r2SCAN+U gives tetragonal Mg2ZnMnO4 [I-42m, No. 121] (for T = 300 K) a lattice thermal conductivity (a) of 41 W/(m K), a lattice thermal conductivity (b) of 41 W/(m K) and a lattice thermal conductivity (c) of 30 W/(m K). DFT (r2SCAN) predicts that orthorhombic BaGeOF4 [Pbcm, No. 57] (for T = 600 K) has a lattice thermal conductivity of 1.4 W/(m K), an isotopically pure lattice thermal conductivity of 1.4 W/(m K), a lattice thermal conductivity in 100 nm grains of 1.3 W/(m K), a lattice thermal diffusivity of 0.49 mm²/s, an isochoric heat capacity of 2.89 MJ/(m³ K) and a heat capacity weighted anharmonic linewidth percent of frequency of 5.8.